formula & space group & theory & result \\
\hline
LaOI & P4/nmm, No. 129 & HSE06+D3 & unit-cell volume (Z = 2) 148.0 Å³ \\
hafnium tantalum niobium carbide (Hf2TaNbC4) & P2/m, No. 10 & DFT (PBEsol) & unit-cell volume 92.28 Å³; number of formula units Z 1; volume per atom 11.54 Å³ \\
Ca5Ge2Te2 & Cmce & r²SCAN+rVV10 & volume of the conventional unit cell (Z = 4) 999.0 Å³ \\
Ta4GaTeSe3S4 & R3m, No. 160 & r²SCAN+SOC & cell volume (hexagonal axes) 860.3 Å³; number of formula units Z 3 \\